{"formula": "In6CuCo2Ni6", "sg": "R-3", "xc": "DFT (PBEsol)", "conventional cell volume (hexagonal axes, Z = 3) [Å³]": 691.6}
{"formula": "NiMoWTi", "sg": "F-43m", "xc": "EAM (force field)", "cell volume V [Å³]": 244.6, "number of atoms in the cell": 16}
{"formula": "FeSn2", "sg": "I4/mcm", "xc": "DFT (PBEsol)", "unit cell volume [Å³]": 217.7, "number of formula units Z": 4}
{"formula": "HfMnO3", "sg": "Cmcm", "xc": "r2SCAN+U", "volume of the unit cell (20 atoms) [Å³]": 216.2}
{"formula": "Sn4PtIrCaSr", "sg": "Amm2", "xc": "DFT (PBEsol)", "conventional cell volume (Z = 2) [Å³]": 367.9}
{"formula": "2H-MoS2", "sg": "P63/mmc", "xc": "r2SCAN+D4", "unit-cell volume [Å³]": 110.0, "number of formula units Z": 2}
{"formula": "Co3Zr4", "sg": "C2/m", "xc": "DFT (r2SCAN)", "unit cell volume (Z = 2) [Å³]": 252.8}
{"formula": "Pd10LaNa", "sg": "P6/mmm", "xc": "SevenNet-l3i5 (machine-learned potential)", "unit-cell volume [Å³]": 224.4, "number of formula units Z": 1}
{"formula": "LiK2As", "sg": "R3m", "xc": "DFT (PBEsol)", "volume of the unit cell (hexagonal axes) [Å³]": 358.9, "number of formula units Z": 3}
{"formula": "IrOsTa2Sb2", "sg": "I-42d", "xc": "DFT (PBE)", "volume of the conventional unit cell (Z = 4) [Å³]": 485.3, "volume per atom [Å³]": 20.22}
{"formula": "Sr4Sb2Te", "sg": "I-42d", "xc": "r2SCAN+rVV10", "cell volume V (Z = 4) [Å³]": 983.6}
{"formula": "stannite GaZn2CuSe4", "xc": "DFT (PBE)", "cell volume (16 atoms) [Å³]": 370.5}
{"formula": "Mo4W3Ta4", "sg": "C2/m", "xc": "DFT (r2SCAN)", "unit-cell volume [Å³]": 361.6, "number of formula units Z": 2}
{"formula": "MnLiK2P2", "sg": "Ibam", "xc": "DFT (r2SCAN)", "unit cell volume (24 atoms) [Å³]": 556.8}
{"formula": "RhMnTiGe", "sg": "F-43m", "xc": "HISS", "unit cell volume [Å³]": 206.7, "number of atoms in the cell": 16, "volume per atom [Å³]": 12.92}
{"formula": "fluorite-type PtAl2", "sg": "Fm-3m", "xc": "LAK", "volume of the conventional unit cell (Z = 4) [Å³]": 207.7, "volume per atom [Å³]": 17.31}
{"formula": "MoCr2O9", "sg": "P4/mmm", "xc": "PET-MAD-S 1.6 (machine-learned potential)", "conventional cell volume [Å³]": 147.5, "number of atoms in the cell": 12}
{"formula": "KCs3H3Br", "sg": "Pmmm", "xc": "DFT (PBEsol)", "cell volume V [Å³]": 277.6, "number of atoms in the cell": 8}
{"formula": "GaAl3Sb4", "sg": "I-42m", "xc": "DFT (PBEsol)", "unit cell volume [Å³]": 466.7, "number of atoms in the cell": 16, "volume per atom [Å³]": 29.17}
{"formula": "AlGaAg2O4", "sg": "P2/c", "xc": "DFT (r2SCAN)", "unit cell volume [Å³]": 919.2, "number of formula units Z": 10, "volume per atom [Å³]": 11.49}
{"formula": "Ni2Si (dinickel silicide)", "sg": "P-62m", "xc": "WC", "conventional cell volume (Z = 3) [Å³]": 96.70, "volume per atom [Å³]": 10.74}
{"formula": "Ac2NiCrO6", "sg": "C2/m", "xc": "r2SCAN+U", "cell volume (Z = 4) [Å³]": 490.4}
{"formula": "AlBNP", "sg": "P-6m2", "xc": "PBEsol+D3", "unit cell volume (Z = 1) [Å³]": 59.21}
{"formula": "Ga3Cd", "sg": "P4/mmm", "xc": "PET-OMAD-S (machine-learned potential)", "volume of the unit cell [Å³]": 76.00, "number of atoms in the cell": 4, "volume per atom [Å³]": 19.00}
{"formula": "In3GaP3Sb", "sg": "Pmm2", "xc": "PET-OMAD-S (machine-learned potential)", "unit cell volume [Å³]": 206.9, "number of atoms in the cell": 8}
{"formula": "CdBr3", "sg": "C2", "xc": "PET-MAD-S 1.6 (machine-learned potential)", "remark": "doubtful: it relaxed to a cell whose proportions differ from the given one's by over 8%", "conventional cell volume [Å³]": 561.8, "number of formula units Z": 4}
{"formula": "Cd2Na2CTe", "sg": "Pmm2", "xc": "DFT (PBEsol)", "cell volume [Å³]": 146.2, "number of atoms in the cell": 6}
{"formula": "ZrInTe", "sg": "P4/nmm", "xc": "DFT (r2SCAN)", "cell volume [Å³]": 145.9, "number of formula units Z": 2}
{"formula": "Ga5Co2La", "sg": "Immm", "xc": "DFT (r2SCAN)", "unit cell volume [Å³]": 268.9, "number of formula units Z": 2}
{"formula": "BiMg2SbN4", "sg": "I-4m2", "xc": "DFT (PBE)", "volume of the conventional unit cell (Z = 2) [Å³]": 210.0, "volume per atom [Å³]": 13.13}
{"formula": "HfZrO4 (HZO)", "sg": "Cmmm", "xc": "DFT (r2SCAN)", "cell volume [Å³]": 152.6, "number of atoms in the cell": 12, "volume per atom [Å³]": 12.71}
{"formula": "CoGe2 (cobalt digermanide)", "sg": "Cmce", "xc": "PET-OMAD-S (machine-learned potential)", "cell volume V [Å³]": 335.3, "number of formula units Z": 8}